DFT results

Hf6CO [P-31c]
functional: r²SCAN
ΔE_hull: 43 meV/atom
atomisation energy per atom: 7.07 eV per atom
N(EF): 0.22 per eV per atom
γ_bare: 4.16 mJ/(mol K²)
theoretical density: 12.9 g/cc
formation energy per atom including spin-orbit coupling: -0.992 eV per atom

ordered Mg0.5Zn0.5Mn2S4 [#119]
functional: r²SCAN
ΔE_hull: 54 meV/atom
atomisation energy per atom: 3.82 eV per atom
N(EF): 0.28 per eV per atom
γ_bare: 4.55 mJ/(mol K²)
theoretical density: 3.57 g/cc